Formula  Theory  Remark  Allen–Feldman (AF) thermal conductivity at T = 300 K [W/(m K)]  Thermal diffusivity D at T = 300 K [mm²/s]
non-crystalline Te0.39Ge0.33Se0.28  r2SCAN+rVV10  a learned potential made the glass; this method failed its lab check; its conductivities tend to be low  0.138  0.111
non-crystalline Zn0.77Ge0.13W0.1O1.33  r2SCAN+rVV10  a learned potential made the glass; this method failed its lab check; its conductivities tend to be low  0.677  0.261
amorphous Hf44Y35Ti21 oxide  r2SCAN+rVV10  a learned potential made the glass; this method failed its lab check; its conductivities tend to be low  0.866  0.344
non-crystalline Sb0.48Te0.36Ge0.16  r2SCAN+rVV10  a learned potential made the glass; this method failed its lab check; its conductivities tend to be low  0.146  0.120
amorphous Zn56Ge24In20 oxide  r2SCAN+rVV10  a learned potential made the glass; this method failed its lab check; its conductivities tend to be low  0.691  0.273
non-crystalline S0.5Te0.23Ge0.2Sb0.07  r2SCAN+rVV10  a learned potential made the glass; this method failed its lab check; its conductivities tend to be low  0.154  0.123
non-crystalline Zn0.47Si0.21Sn0.17W0.15O1.68  r2SCAN+rVV10  a learned potential made the glass; this method failed its lab check; its conductivities tend to be low  0.644  0.271
amorphous Si92Ge8 oxide  r2SCAN+rVV10  a learned potential made the glass; the cells have voids; this method failed its lab check; its conductivities tend to be low  0.882  0.536
non-crystalline Se-Ge (25 at.% Ge, balance Se)  r2SCAN+rVV10  a learned potential made the glass; this method failed its lab check; its conductivities tend to be low  0.143  0.112
non-crystalline silicon calcium oxynitride (Si0.92Ca0.08O1.213N0.472)  r2SCAN+rVV10  a learned potential made the glass; this method failed its lab check; its conductivities tend to be low  0.955  0.536
non-crystalline Te-As-Ge (30 at.% As and 20 at.% Ge, balance Te)  r2SCAN+rVV10  a learned potential made the glass; this method failed its lab check; its conductivities tend to be low  0.136  0.108
non-crystalline Hf0.78Al0.22O1.89  r2SCAN+rVV10  a learned potential made the glass; this method failed its lab check; its conductivities tend to be low  0.871  0.339